crystal	symmetry	method	mean linear thermal expansion coefficient at 300 K from r2SCAN [ppm/°C]	average linear thermal expansion coefficient from 300 to 1000 K calculated with r2SCAN [ppm/°C]	Grüneisen γ (300 K, r²SCAN)	isochoric temperature derivative of pressure at 300 K from r2SCAN [MPa/K]
orthorhombic Al2MnGe	Cmcm	r²SCAN, quasi-harmonic to first order	17.25	18.9	1.88	4.67
LiBa2AlGe2	Ibam	r²SCAN+rVV10, quasi-harmonic to first order	16.5	17.2	1.17	1.70